La<sub>2</sub>PSe (Pmmn) by r2SCAN+rVV10 => volume of the conventional unit cell 222.9 Å³, number of formula units Z 2
W2Hf3C5 (R-3m) by DFT-r2SCAN => volume of the conventional unit cell (hexagonal axes) 345.9 Å³, number of formula units Z 3
YScTi<sub>4</sub>Co<sub>2</sub> (Pm) by DFT-r2SCAN => volume of the conventional unit cell (8 atoms) 142.6 Å³
Ru<sub>7</sub>Rh (Fmm2) by DFT (LDA) => volume of the conventional unit cell 418.6 Å³, number of formula units Z 4, volume per atom 13.08 Å³
RbOH (Cmcm) by DFT-r2SCAN => volume of the conventional unit cell 199.4 Å³, number of atoms in the cell 12
Mo2CH (P-3m1) by DFT-r2SCAN => volume of the conventional unit cell (4 atoms) 38.72 Å³, volume per atom 9.680 Å³
In<sub>2</sub>Si<sub>2</sub>O<sub>7</sub> (P2<sub>1</sub>/c) by DFT-r2SCAN => volume of the conventional unit cell (Z = 2) 261.1 Å³
Hf<sub>2</sub>N<sub>2</sub>Po (P4<sub>2</sub>/nmc) by r2SCANh => volume of the conventional unit cell (10 atoms) 197.4 Å³
MgCd<sub>3</sub>TeSe<sub>3</sub> (R3m) by DFT-r2SCAN => volume of the conventional unit cell (hexagonal axes) 714.4 Å³, number of formula units Z 3
Hf<sub>2</sub>Ga<sub>3</sub>Si (Fddd) by DFT-PBEsol => volume of the conventional unit cell (Z = 8) 826.2 Å³
Cs<sub>2</sub>AgBr<sub>7</sub> (I4/mmm) by DFT-PBEsol => volume of the conventional unit cell 697.7 Å³, number of formula units Z 2
CaPt<sub>5</sub>Ge<sub>2</sub> (Immm) by DFT-r2SCAN => volume of the conventional unit cell (Z = 2) 276.2 Å³